formula & symmetry & case & functional & energy of formation with atoms fixed at their unrelaxed positions [eV] \\
\hline
CaLa$_{5}$N$_{6}$ & C2/m & neutral N monovacancy, 8j, frac. coords. 0.25 0.33 0.75, μ_N at the N-rich limit & r2SCAN meta-GGA & 1.07 \\
Ca$_{4}$Ru$_{6}$O$_{19}$ & I23 & neutral Ca monovacancy, μ_Ca at the Ca-rich limit & r2SCAN meta-GGA & 9.67 \\
Y2AlGe3 & Pnma & neutral Ge vacancy, site 4c at 0.03 0.25 0.68, Ge-rich & r2SCAN meta-GGA & 0.93 \\
CaCuP$_{2}$O$_{7}$ & P2$_{1}$/c & neutral Cu monovacancy, μ_Cu at the Cu-rich limit & r2SCAN meta-GGA & 5.28 \\